Within r2SCAN meta-GGA, orthorhombic Al1 Mg8 Zn2 (Immm, No. 71) is found to have a real part of the relative permittivity at 633 nm of -33 and an imaginary permittivity ε″ at 633 nm of 26. Within r2SCAN meta-GGA, trigonal As2 Cs7 Cu3 (P-3m1, No. 164) is found to have a formation energy per atom of -0.20 eV/atom. monoclinic C4H12CuN2O6 (C2/c, No. 15) was studied in r2SCAN+rVV10, where its total magnetic moment per atom equals 0.00 μ_B/atom. Within r2SCAN+U+rVV10, monoclinic MnCl2·2H2O (C2/m, No. 12) is found to have a theoretical Eg (direct) of 4.53 eV. Within r2SCAN meta-GGA, orthorhombic Al1 Mn1 Si1 (Pnma, No. 62) (for T = 300 K) is found to have an a-axis phonon thermal conductivity κph of 22 W m-1 K-1, a lattice thermal conductivity κl in the b direction of 24 W m-1 K-1 and a phonon thermal conductivity parallel to c of 22 W m-1 K-1. monoclinic Rb1 S8 V5 (Cm, No. 8) was studied in r2SCAN+U and HSE06, where its largest longitudinal piezoelectric stress constant equals 0.97 C m⁻², its maximum d33 over all directions equals 8.4 pC/N, its maximum shear piezoelectric coefficient d equals 10.8 pC/N, its absolute value of the hydrostatic piezoelectric modulus dh equals 15.1 pC/N, its longitudinal piezoelectric g constant maximised over direction equals 59.1 mV m/N and its maximum thickness-mode electromechanical coupling coefficient k_t² equals 5.2 %. Within DFT (PBEsol), hexagonal F1 La1 Te1 (P6_3/mmc, No. 194) is found to have a single-crystal elastic constant C13 of 42.51 GPa, a single-crystal elastic constant C33 of 114.2 GPa, a single-crystal elastic constant C44 of 45.79 GPa, a VRH Poisson's ratio of 0.269, a polycrystalline longitudinal sound velocity of 4.401 km/s and a transverse acoustic velocity vT in polycrystalline form of 2.474 km/s. Within PET-OMat-S (machine-learned potential), purple plague (AuAl2) (Fm-3m) (-1.5% biaxial strain in the (111) plane) is found to have a lowest ω_opt(Γ) (< 0 if imaginary) of 212.4 cm⁻¹. cubic Fe7 Pt1 (Im-3m, No. 229) was studied in r2SCAN meta-GGA, where its G-modulus equals 82.8 GPa, its Young's modulus of elasticity equals 218 GPa, its ν equals 0.31, its mass density equals 9.84 g/cm³, its K equals 196 GPa and its A^U equals 0.49. monoclinic Ga1 Li2 N4 Sc1 Sr2 (P2_1, No. 4) was studied in r2SCAN meta-GGA, where its bulk elastic modulus equals 90 GPa. CSi3 (P-6m2) (+0.75% biaxial strain in the (0001) plane) was studied in GFN1-xTB (tight binding), where its cell volume per atom equals 16.5 Å³/atom. Within r2SCAN+rVV10 shifted to the HSE06 gap, monoclinic Hf1 K1 Rb1 S3 (C2/c, No. 15) is found to have a RI (long-wavelength limit) of 2.06, an electronic dielectric constant of 4.23, a real refractive index (589 nm) of 2.16, a long-wavelength refractive-index anisotropy of 0.153, a 589 nm birefringence of 0.207 and a constringence of 13. LuNbO4 (Cmc21) was studied in HSE06 hybrid DFT, where its theoretical VBM–CBM gap equals 4.51 eV. RePt8 (I4/mmm) was studied in GFN1-xTB (tight binding), where its lowest ω_opt(Γ) (< 0 if imaginary) equals -55.53 cm⁻¹. Within r2SCAN meta-GGA, tetragonal Ba1 O12 Ru6 (P4/n, No. 85) (for T = 300 K) is found to have a median group velocity of heat-carrying phonons along the direction of highest thermal conductivity of 1.9 km/s and a median phonon lifetime (heat-carrying modes, κ_max direction) of 6.7 ps. hexagonal As2 Ca1 Pd2 Sc1 (P6_3/mmc, No. 194) was studied in r2SCAN meta-GGA, where its D(EF) equals 0.30 per eV per atom.